monoclinic HfO2 (P21/c), Ta on Hf's site next to interstitial H; r²SCAN; transition level above valence band (+2/0) 2.86 eV; transition level above valence band (0/-1) 4.25 eV; transition level above valence band (-1/-2) 4.69 eV
gold(III) oxide (Fdd2), copper interstitial; HSE; transition level above valence band (+2/+1) 0.47 eV; transition level below conduction band (+2/+1) 2.05 eV; transition level above valence band (+1/0) 2.33 eV; transition level below conduction band (+1/0) 0.18 eV